{"formula": "m-hafnium dioxide", "case": "(Lu_Hf + Sn_Hf) complex", "xc": "DFT (r2SCAN)", "acceptor ionization energy (0/1-) [eV]": 0.09, "transition level ε(1-/3-) measured from the VBM [eV]": 4.01}
{"formula": "BaAg2SnSeS3", "sg": "P1", "case": "K on Ba's site", "xc": "r2SCAN+rVV10 with HSE06 band edges", "acceptor ionization energy (0/1-) [eV]": 0.04, "transition level ε(0/1-) measured down from the CBM [eV]": 1.17}
{"formula": "monoclinic zinc diphosphide", "case": "V_Zn, site 4e at 0.08 0.25 0.39", "xc": "r2SCAN with HSE06 band edges", "remark": "further charges may be stable", "acceptor ionization energy (0/1-) [eV]": 0.26, "transition level ε(0/1-) measured down from the CBM [eV]": 1.19, "transition level ε(1-/2-) measured from the VBM [eV]": 0.80, "transition level ε(1-/2-) measured down from the CBM [eV]": 0.65}
{"formula": "CdZn4O5", "sg": "I-4m2", "case": "Cd vacancy", "xc": "r2SCAN with HSE06 band edges", "remark": "further charges may be stable", "transition level ε(2+/0) measured from the VBM [eV]": 0.46, "transition level ε(2+/0) measured down from the CBM [eV]": 1.43, "transition level ε(1-/2-) measured from the VBM [eV]": 1.11, "transition level ε(1-/2-) measured down from the CBM [eV]": 0.78}